Calculated properties

Q: What does DFT-r2SCAN give for Y2Mn2Fe15 in R-3m?
A: The volumetric mass density is 7.03 g cm⁻³, the formation energy with respect to competing phases is 50 meV/atom, the E_coh is 4.42 eV/atom and the density of states at the Fermi level is 0.72 per eV per atom.

Q: What does phonons alone in PBEsol, at 300 K give for ScZrP2 in R-3m, rhombohedral?
A: The electron mean free path λ (300 K) is 7.3 nm.

Task: estimate the r2SCAN+U result for Cs4Rb3Ni2F11 in I4mm, tetragonal.
Answer: maximum magnetic moment on an individual atom 1.73 μ_B and lowest energy among non-FM spin configurations, referenced to FM -40 meV per magnetic atom

Task: estimate the Boltzmann equation in PET-MAD, on a structure that the potential relaxed and DFT didn't result for RbGaSnO4 in P21/m, monoclinic (temperature: 300).
Answer: fractional contribution of the wave-like channel to κ_ph at room temperature from the BTE using a machine-learning potential (MLP) 10 %, fractional four-phonon scattering rate Γ_4/Γ_tot of heat-carrying phonons at room temperature from the Boltzmann transport equation (BTE) using an ML interatomic potential 5 % and phonon MFP at 50% of cumulative κ_L at room temperature from the Boltzmann transport equation with an MLIP 9.1 nm

Task: estimate the DFT-r2SCAN result for cubic spinel lithium manganate.
Answer: maximum magnetic moment on an individual atom 2.14 μ_B and saturation magnetisation μ_0M_s 0.89 T

Q: What does r2SCAN+rVV10 give for HgNbS2 in P-6m2?
A: The intermediate-to-maximum principal plasma frequency ratio is 1.

Q: What does r2SCAN+rVV10 give for ZrFe4P2 in P42/mnm, tetragonal?
A: The net magnetic moment μ is 1.32 μB/atom.

Task: estimate the DFT-PBEsol result for B1 cadmium(II) oxide (+1.5% biaxial strain in the (111) plane, other dimensions held).
Answer: strain energy per atom 5.643 meV/atom and direction-averaged in-plane stress σ_ip (positive for tension) 4.495 GPa

Q: What does DFT-PBE give for Pb2S6O6(SO4) in C2, monoclinic?
A: The net magnetic moment μ is 0.00 μB/atom.

Task: estimate the r2SCAN, from the Fermi surface result for CsRhCd4As2 in P4/mmm, tetragonal.
Answer: mean free-carrier plasma frequency ω_pl 2.44 eV

Task: estimate the PET-OMat-S (machine-learned potential) result for MoAg2 in Immm, orthorhombic (remark: without LO-TO splitting).
Answer: highest optical phonon frequency at Γ 171 cm⁻¹

Q: What does DFT-r2SCAN give for Lu3NiGa3Ge2 in P-62m?
A: The formation energy is -0.72 eV/atom.